Simulation summary

compound, space group, theory, unit cell volume (14 atoms) [Å³]
AgInSnSe4, I-4, PET-OMat-S (machine-learned potential), 415.8